DFT results

formula  symmetry  method  result
InGa2AsP2  P4mm  PET-OMAD-S (machine-learned potential)  volume of the conventional unit cell (6 atoms) 114.5 Å³
Sr3Ta2O8  Pc  HSE06 hybrid DFT  unit cell volume (Z = 4) 803.4 Å³